WC predicts that WGaBr6 in F-43m has a density of states within about 0.2 eV of the Fermi level of 0.803 states/eV per atom. r2SCAN meta-GGA predicts that tetragonal Mn11Pd21 in P4/mmm (300 K) (remark: metallic, and in good metals electrons carry most of the heat; the lattice part leaves out scattering by electrons, so may be too high) has a lattice thermal conductivity within one 100 nm grain (a) of 3.1 W/(m K), a lattice thermal conductivity within one 100 nm grain (b) of 3.1 W/(m K) and a lattice thermal conductivity within one 100 nm grain (c) of 3.6 W/(m K). r2SCAN with HSE06 band edges gives Rh3Sn on amorphous SiO2 (remark: a learned potential made the glass; doubtful) a hole barrier of 4.75 eV. r2SCAN+rVV10 predicts that orthorhombic Ba2ScAlTe5 in Cmc2_1 has a bulk modulus of 34 GPa. r2SCAN meta-GGA gives Mg4Ag3In2 in C2/m a formation energy of -0.13 eV per atom. r2SCAN meta-GGA gives orthorhombic Y4PSe3 in Cmmm a shear modulus of 48.7 GPa, a Young's modulus of 122 GPa, a Poisson ratio of 0.25, a density of 5.45 g/cm³, a hydrostatic bulk modulus of 81.8 GPa and a universal anisotropy index of 1.1. r2SCAN meta-GGA predicts that orthorhombic NbFeSb in Pnma has a shear modulus of 48 GPa and a Young's modulus of 128 GPa. r2SCAN meta-GGA predicts that orthorhombic Zr3CoRh2 in Cmmm has an electrons per atom (filled shells, Zr 4d) of 3.0, a band centre from the Fermi level (filled shells, Zr 4d) of -2.74 eV, an electrons per atom (filled shells, Co 3d) of 7.7, a band centre from the Fermi level (filled shells, Co 3d) of -2.52 eV, an electrons per atom (filled shells, Rh 4d) of 8.3 and a band centre from the Fermi level (filled shells, Rh 4d) of -3.27 eV. r2SCAN meta-GGA predicts that NbNiSi in Pnma has a resistivity times mean free path of 18.3 10⁻¹⁶ Ω m², a resistivity times mean free path, along the best axis of 13.9 10⁻¹⁶ Ω m², a resistivity times mean free path, along the worst axis of 25.4 10⁻¹⁶ Ω m² and a spin polarisation of the current, negative for the minority spin of 0.00 %. r2SCAN meta-GGA predicts that hexagonal ErCo3B2 in P6/mmm has a reflectance (450 nm) of 47 %, a reflectance (550 nm) of 50 %, a reflectance (633 nm) of 56 % and a reflectance (650 nm) of 57 %. HSE06 hybrid DFT predicts that titanium-site aluminum (AlTi) in orthorhombic Ti3O3N2 in Cmcm (4c position, (x, y, z) = (0, 0.2, 0.25)) (remark: further charges may be stable) has a transition level above valence band (0/-1) of 0.20 eV and a transition level below conduction band (0/-1) of 2.53 eV. r2SCAN meta-GGA predicts that a pair made of aluminum-site beryllium and a vacant aluminum site (BeAl–VAl) in AlAs (remark: the host may rearrange around Be_Al–v_Al(0); Be_Al–v_Al can rearrange into a lower defect) has a metastable transition level above valence band (0/-1) of 0.64 eV.